First-principles data

BaAg2As2 (barium silver arsenide) (I4/mmm, No. 139) was studied in GGA-PBEsol, where its unit cell volume equals 225.5 Å³ and its number of atoms in the cell equals 10.

Ti2VSnSe8 (titanium vanadium tin selenide) (P3m1, No. 156) was studied in rev-vdW-DF2, where its volume of the unit cell equals 272.5 Å³ and its number of formula units Z equals 1.

Within r2SCAN+rVV10, cadmium diarsenide (P41212, No. 92) is found to have a unit cell volume of 648.2 Å³ and a number of formula units Z of 8.

the Ca-Zn-Bi compound CaZnBi (I4/mmm, No. 139) was studied in PET-OMAD-S (machine-learned potential), where its cell volume V equals 302.4 Å³, its number of atoms in the cell equals 12 and its volume per atom equals 25.20 Å³.

MgTiN2 (magnesium titanium nitride) (R-3m, No. 166) was studied in r²SCAN, where its conventional cell volume (hexagonal axes, 12 atoms) equals 117.0 Å³.

Bi2Sb2Se3Te3 (Cm) was studied in SevenNet-0+D3(BJ) (machine-learned potential), where its unit cell volume equals 597.4 Å³, its number of formula units Z equals 2 and its volume per atom equals 29.87 Å³.

Within r2SCAN+rVV10, Cs3YAc2Se6 (cesium yttrium actinium selenide) (C2/m, No. 12) is found to have a unit cell volume (Z = 2) of 866.4 Å³.

Within r2SCAN+U, vanadium(II) phosphate (Cmce, No. 64) is found to have a volume of the unit cell of 538.2 Å³ and a number of atoms in the cell of 52.

BaSm2Te4 (barium samarium telluride) (Pnma, No. 62) was studied in r2SCAN+rVV10, where its cell volume equals 1023 Å³ and its number of atoms in the cell equals 28.

Within r2SCAN+rVV10, CsAuNpSe3 (cesium gold neptunium selenide) (Cmcm, No. 63) is found to have a volume of the conventional unit cell of 707.3 Å³ and a number of formula units Z of 4.

Within GGA-PBE, SrBaRu2O6 (strontium barium ruthenium oxide) (Fm-3m, No. 225) is found to have a cell volume V of 514.3 Å³, a number of formula units Z of 4 and a volume per atom of 12.86 Å³.

Sr7Ni2Pd15 (P-3m1) was studied in GGA-PBEsol, where its cell volume V (Z = 1) equals 451.7 Å³ and its volume per atom equals 18.82 Å³.

CdSe (P42/mnm) was studied in HSE, where its unit cell volume equals 244.2 Å³, its number of atoms in the cell equals 8 and its volume per atom equals 30.53 Å³.

Within r²SCAN, neptunium diboride (P6/mmm, No. 191) is found to have a volume of the conventional unit cell (3 atoms) of 34.54 Å³.

Within r²SCAN, LiYPt2As2 (lithium yttrium platinum arsenide) (P63/mmc, No. 194) is found to have a unit-cell volume (Z = 2) of 209.5 Å³ and a volume per atom of 17.46 Å³.

Within MACE-MPA-0 (machine-learned potential), HfSnNO (R3m, No. 160) is found to have a volume of the unit cell (hexagonal axes, Z = 3) of 221.4 Å³.